Task: estimate the r2SCAN with HSE06 band edges result for Al_Sn in SnHfO4 (space group #65).
Answer: (0/−) thermodynamic transition level above the valence band edge 0.97 eV and (0/−) thermodynamic transition level below the conduction band edge 3.15 eV

Task: estimate the r²SCAN result for LaYGa6 (space group P-6m2).
Answer: D(EF) 0.29 per eV per atom

Q: What does r2SCANh give for PtCuO2 (space group P2/m)?
A: The calculated band gap is 0.75 eV.

Task: estimate the r2SCAN with HSE06 band edges result for F_O in sodium thiosulfate (space group #14) (on the 4e position, fractional coordinates 0.16, 0.7, 0.12).
Answer: (0/−) thermodynamic transition level above the valence band edge 2.95 eV and (0/−) thermodynamic transition level below the conduction band edge 2.74 eV

Q: What does r2SCAN+rVV10 with HSE06 band edges give for K_In in ZB indium phosphide (remark: further charges may be stable)?
A: The (−/2−) thermodynamic transition level above the valence band edge is 1.04 eV and the (−/2−) thermodynamic transition level below the conduction band edge is 0.37 eV.

Task: estimate the r2SCAN with HSE06 band edges result for Al on Ti's site in CaHfTi2O7 (space group P-1) (site 2i at 0.37 0.13 0.75).
Answer: zero-phonon line for electron capture in charge state 0 3.75 eV, relaxation energy for electron capture in charge state 0 1.20 eV, average phonon energy for electron capture in charge state 0 56 meV, lower bound on the electron–phonon coupling strength (Huang–Rhys S) for electron capture at defect charge 0 21.4 and emission peak energy for radiative electron capture in charge state 0 2.55 eV

Task: estimate the PBEsol+DMFT result for the (010) surface of Sc2MnNiO6 (space group P21/c) (8.0 Å film) (remark: not the ground state).
Answer: long-time d-shell moment in the paramagnet (maximum over sites) 2.924 μ_B and max. instantaneous d moment 3.120 μ_B

Q: What does LDA (VWN) give for Pb2Sn2SSe2Te (space group #25)?
A: The calculated band gap is 0.00 eV.

Task: estimate the r²SCAN result for Cu2SmLiP2 (space group #164).
Answer: ε2 at 0.5 eV excluding the intraband (Drude) term 3.3, ε2 at 0.75 eV excluding the intraband (Drude) term 10, ε2 at 1 eV excluding the intraband (Drude) term 14, ε2 at 1.25 eV excluding the intraband (Drude) term 17, ε2 at 1.5 eV excluding the intraband (Drude) term 16 and ε2 at 2 eV excluding the intraband (Drude) term 14

Task: estimate the r²SCAN result for Zr6NiCl15 (space group #229).
Answer: D(EF) 0.42 per eV per atom

Task: estimate the r²SCAN result for CaYB2O6 (space group #148).
Answer: saturation magnetization 0.095 T and spin polarization P at the Fermi energy -100 %

Q: What does r2SCAN+U give for Sr2FeOsO6 (space group Fm-3m)?
A: The n-type DOS effective mass is 2.5 m₀, the effective DOS Nc (T = 300 K) is 9.7e+19 per cm³, the energy of the next same-spin conduction band above the lowest conduction band is 0.12 eV, the effective mass (holes) is 1.5 m₀, the hole DOS mass mdh is 2.9 m₀ and the effective density of states in the valence band at room temperature is 1.2e+20 per cm³.